- CoMn3N4 (#221): r2SCAN meta-GGA volume of the conventional unit cell (8 atoms) 70.24 Å³
- Tl2PbBi (#99): r2SCAN meta-GGA unit-cell volume 127.5 Å³, number of atoms in the cell 4
- Hg4SeS3 (#31): r2SCANh unit cell volume 426.4 Å³, number of formula units Z 2
- V2MnBr6 (#12): rVV10 (remark: not the ground state) unit cell volume 470.7 Å³, number of formula units Z 2
- tetragonal zirconium dioxide: HSE06 hybrid DFT unit cell volume (Z = 2) 67.02 Å³, volume per atom 11.17 Å³
- nickel(II) orthosilicate (#227): Hartree-Fock cell volume V (Z = 8) 534.6 Å³
- MgV3O(PO4)3 (#4): r2SCAN+U volume of the unit cell 478.8 Å³, number of atoms in the cell 40
- orthorhombic silicon disulfide: DFT-LDA unit cell volume (12 atoms) 270.4 Å³